Simulation summary

According to PET-OMAD-S+D3(BJ) (machine-learned potential), a nanosheet of LaH2I (space group #164) (N = 2 layers) has a cleavage energy of 0.5 J m-2. At the DFT-PBEsol level, a neutral Nb-on-V antisite in TaNb2VN4 (space group P-6m2) (32-atom cell) shows a N(E) within ~0.4 eV of E_F of 0.167 states/eV per atom. At the r2SCAN+U+rVV10 shifted to the HSE06 gap level, Mn2SrK3Cl9 (space group #164) shows a RI at 589 nm (polarization ⊥ c) of 1.69 and a refractive index at 589 nm for light polarized along c of 1.70. According to hybrid DFT (HSE06), a pair made of Y incorporated on the Al sublattice and an Al-site vacancy in corundum (Al2O3) (remark: Y_Al–v_Al can rearrange into a lower defect; v_Al can rearrange into a lower defect) has a binding energy E_b (> 0 is attractive) for E_F at midgap of 0.70 eV, a binding energy E_b (> 0 is attractive) for E_F at the CBM of 0.70 eV and a binding energy E_b (> 0 is attractive) for neutral pair from neutral constituents of 0.94 eV. At the DFT (r2SCAN) level, Ir4Cr3V (space group #139) shows a maximum ρλ over the transport axes of 16.5 ×10⁻¹⁶ Ω m². According to DFT (r2SCAN), NbV6Sn6 (space group P6/mmm) has a Weiss constant θ of -583 K. At the DFT (r2SCAN) level, CrVO4-type TlPO4 shows a computed min. direct gap of 1.719 eV. According to DFT (r2SCAN), IrRhPtBiO6 (space group #5) has a total magnetic moment per atom of 0.0 μ_B/atom. According to hybrid DFT (HSE06), BaCeSn2S6 (space group Pmc21) has a computed minimum direct energy gap of 0.87 eV. At the DFT (r2SCAN) level, Ga2SrO4 (space group #14) shows a rate of change of the band gap with pressure of 27.9 meV/GPa, a computed band gap volume deformation potential of -2.47 eV, a computed volume deformation potential of the minimum direct band gap of -2.47 eV and a B of 88.7 GPa. According to WC, a (110) slab of NiHf2C (space group #63) (thickness t = 9.8 Å) has a N(E) within ~0.2 eV of E_F of 0.623 states/eV per atom. According to DFT (r2SCAN), RhGdAsO (space group #129) has a total magnetic moment per atom of 0.0 μ_B/atom. At the PBEsol+SOC level, Hg2NiCo (space group #123) (remark: not the ground state) shows a N(E) within ~0.2 eV of E_F of 1.341 states/eV per atom, a highest spin moment of any atom of 1.375 μB and a magnitude of the largest atomic orbital magnetic moment of 0.101 μB. At the r2SCAN with HSE06 band edges level, La on Sr's site in Sr2CaMoO6 (space group P21/c) (remark: further charges may be stable; Its formation energy is below zero at every Fermi level, so either the crystal takes up this defect in bulk, or a competing phase that would limit it isn't listed) shows a ZPL (h⁺ capture at q = 0) of 3.11 eV, an E_rel (h⁺ capture at q = 0) of 0.85 eV, a mean phonon energy E_ph for capture of a hole by the 0 charge state of 76 meV, a lower bound on the Huang–Rhys factor S for hole capture in charge state 0 of 11.2, a classical activation energy for non-radiative capture of a hole by the defect with charge 0 of 1.49 eV and a PL band maximum ħω_max for radiative capture of a VBM hole in charge state 0 of 2.26 eV. According to r2SCAN+rVV10, InMg2AgTe4 (space group #121) has a root-mean-square displacement of tellurium along the c axis at 298 K of 0.136 Å and an rms thermal displacement of Te atoms normal to the c axis at 298 K of 0.133 Å. At the r2SCAN+U+rVV10 level, CrCo5O12 (space group #2) shows a C45 of -1.0 GPa, a C46 of 5.1 GPa and a C56 of 0.2 GPa. At the DFT (r2SCAN) level, a neutral N vacancy in SmTh3N4 (space group R-3m) (remark: 4f moments left out) shows a vacancy-induced Δμ_tot of 0.00 μB. At the DFT (r2SCAN) level, Zn8ZrSc3 (space group #156) shows a magnetization of 0.13 T and a spin polarization ratio at the Fermi level of -5 %. According to DFT (r2SCAN), CaZnIn2 (space group Cmcm) has a V_zz(Ca) of 0.32 ×10²¹ V/m², a quadrupole asymmetry parameter for calcium of 0.10, a Ca NQCC (absolute value) of 0.319 MHz, a highest NQR transition frequency for Ca of 0.068 MHz, a V_zz(Zn) of 1.33 ×10²¹ V/m² and a quadrupole asymmetry parameter for zinc of 0.40. According to r2SCAN+rVV10, AuCs6H5 (space group #12) has an electron effective mass of 0.49 m_0. At the DFT (r2SCAN) level, AlOsRuTa (space group #216) shows a Re ε_r at 633 nm wavelength of 30 and an imaginary permittivity ε″ at 633 nm of 16. At the DFT (r2SCAN) level, LaNiRuP2 (space group I-4m2) shows a K_0 of 118 GPa. According to DFT (r2SCAN), NdPtIn (space group P-62m) has an imaginary dielectric function ε_2 (interband only) at 3 eV of 13 and an imaginary dielectric function ε_2 (interband only) at 5 eV of 8.1. At the DFT (r2SCAN) level, SnAgSr4 (space group #15) shows a ΔE_hull of 85 meV atom⁻¹, an atomisation energy per atom of 2.61 eV/atom, a density of 3.94 g/cm3 and a heat of formation with spin-orbit effects included of -0.390 eV/atom.